Simulation summary

Ag2ZnGeS4 (space group Pmn21) was studied in r²SCAN, where its E_nonpolar − E_polar equals 212 meV atom⁻¹.